1. hexagonal Mo3As4 in P6_3/m, H_i: r2SCAN+rVV10 E_b of one added H atom -0.44 eV, relaxation volume Ω_rel of an interstitial hydrogen atom -0.8 Å³, ΔM_tot of the cell on adding one H atom 0.00 Bohr magnetons
2. orthorhombic Ti2Zn5Ge in Pbam, H_i: r²SCAN (remark: in a cell of 32 atoms) E_b of one added H atom -0.34 eV, relaxation volume Ω_rel of an interstitial hydrogen atom 1.8 Å³
3. Ir2ZnSi in Fm-3m, interstitial H: r²SCAN E_b of one added H atom -0.90 eV, relaxation volume Ω_rel of an interstitial hydrogen atom 6.1 Å³, ΔM_tot of the cell on adding one H atom 0.00 Bohr magnetons
4. orthorhombic ZnInSbTe in Pmn2_1, H_i: r2SCAN+rVV10 E_b of one added H atom -1.58 eV, relaxation volume Ω_rel of an interstitial hydrogen atom 3.3 Å³, ΔM_tot of the cell on adding one H atom 0.97 Bohr magnetons
5. hexagonal Ni6GeP2 in P-62c, H_i: r²SCAN E_b of one added H atom -1.18 eV, relaxation volume Ω_rel of an interstitial hydrogen atom 3.9 Å³, ΔM_tot of the cell on adding one H atom 0.00 Bohr magnetons
6. orthorhombic silver indium telluride in Pna2_1, H_i: r2SCAN+rVV10 (remark: in a cell of 16 atoms, may include the filling of a band) E_b of one added H atom -1.47 eV
7. WFeAl2Si2 in Pmma, interstitial H: r²SCAN E_b of one added H atom -0.59 eV, relaxation volume Ω_rel of an interstitial hydrogen atom 4.2 Å³, ΔM_tot of the cell on adding one H atom 0.67 Bohr magnetons